{"compound": "Ir5Rh6Fe", "space_group": "Immm", "method": "r²SCAN", "mean Bader charge (Fe) [e]": 0.79, "mean Bader charge (Rh) [e]": 0.02, "mean Bader charge (Ir) [e]": -0.18}
{"compound": "SnHgK2Po4", "space_group": "I-42m", "method": "r²SCAN+rVV10", "energy above hull [meV/atom]": 0.0, "cohesive energy [eV/atom]": 2.52, "density [g/cm³]": 7.15, "formation energy with spin-orbit coupling [eV/atom]": -0.500}